r2SCAN predicts that SrCu5P3 in Cmcm has an imaginary part of the interband dielectric function at 3 eV of 13 and an imaginary part of the interband dielectric function at 5 eV of 8.4.

r2SCAN predicts that ZrAsP in P4/nmm, tetragonal has an imaginary part of the interband dielectric function at 0.5 eV of 23, an imaginary part of the interband dielectric function at 0.75 eV of 18, an imaginary part of the interband dielectric function at 1 eV of 12, an imaginary part of the interband dielectric function at 1.25 eV of 14, an imaginary part of the interband dielectric function at 1.5 eV of 18 and an imaginary part of the interband dielectric function at 2 eV of 27.

r²SCAN+U gives BaTi2Nb2O6 in P4/mmm, tetragonal an imaginary part of the interband dielectric function at 0.5 eV of 12, an imaginary part of the interband dielectric function at 0.75 eV of 16, an imaginary part of the interband dielectric function at 1 eV of 9.3, an imaginary part of the interband dielectric function at 1.25 eV of 7.9, an imaginary part of the interband dielectric function at 1.5 eV of 6.9 and an imaginary part of the interband dielectric function at 2 eV of 12.

r2SCAN predicts that Ti2Ni4Zn3 in C2/m, monoclinic has an imaginary part of the interband dielectric function at 3 eV of 22 and an imaginary part of the interband dielectric function at 5 eV of 6.3.

r2SCAN gives SrGe in Cmcm an imaginary part of the interband dielectric function at 3 eV of 12 and an imaginary part of the interband dielectric function at 5 eV of 6.3.

r2SCAN predicts that Y3Ir2In3 in P-62m, hexagonal has an imaginary part of the interband dielectric function at 0.5 eV of 112, an imaginary part of the interband dielectric function at 0.75 eV of 78, an imaginary part of the interband dielectric function at 1 eV of 42, an imaginary part of the interband dielectric function at 1.25 eV of 33, an imaginary part of the interband dielectric function at 1.5 eV of 20 and an imaginary part of the interband dielectric function at 2 eV of 16.

r2SCAN gives ScNiIrZn in Pmmm, orthorhombic an imaginary part of the interband dielectric function at 0.5 eV of 15, an imaginary part of the interband dielectric function at 0.75 eV of 30, an imaginary part of the interband dielectric function at 1 eV of 46, an imaginary part of the interband dielectric function at 1.25 eV of 55, an imaginary part of the interband dielectric function at 1.5 eV of 46 and an imaginary part of the interband dielectric function at 2 eV of 31.

r2SCAN predicts that SrCu2GaAl in Imm2 has an imaginary part of the interband dielectric function at 0.5 eV of 23, an imaginary part of the interband dielectric function at 0.75 eV of 39, an imaginary part of the interband dielectric function at 1 eV of 29, an imaginary part of the interband dielectric function at 1.25 eV of 25, an imaginary part of the interband dielectric function at 1.5 eV of 29 and an imaginary part of the interband dielectric function at 2 eV of 22.

r2SCAN predicts that Y2Ni3Al5 in Cmc21 has an imaginary part of the interband dielectric function at 3 eV of 12 and an imaginary part of the interband dielectric function at 5 eV of 7.5.

r2SCAN predicts that RhIrZn4Si2 in P-6m2 has an imaginary part of the interband dielectric function at 0.5 eV of 10, an imaginary part of the interband dielectric function at 0.75 eV of 14, an imaginary part of the interband dielectric function at 1 eV of 8.6, an imaginary part of the interband dielectric function at 1.25 eV of 8.3, an imaginary part of the interband dielectric function at 1.5 eV of 8.5 and an imaginary part of the interband dielectric function at 2 eV of 11.

r2SCAN predicts that Mg3Au4Ge in R-3m, rhombohedral has an imaginary part of the interband dielectric function at 3 eV of 7.5 and an imaginary part of the interband dielectric function at 5 eV of 3.3.

r2SCAN gives Na2B29 in Imm2, orthorhombic an imaginary part of the interband dielectric function at 0.5 eV of 16, an imaginary part of the interband dielectric function at 0.75 eV of 3.7, an imaginary part of the interband dielectric function at 1 eV of 2.4, an imaginary part of the interband dielectric function at 1.25 eV of 2.5, an imaginary part of the interband dielectric function at 1.5 eV of 2.3 and an imaginary part of the interband dielectric function at 2 eV of 2.8.